{"compound": "BaYBr4", "space_group": "C2/c", "method": "r2SCAN+rVV10", "mean Bader basin volume (Ba) [Å³]": 27.2, "mean Bader basin volume (Y) [Å³]": 16.8, "mean Bader basin volume (Br) [Å³]": 35.5}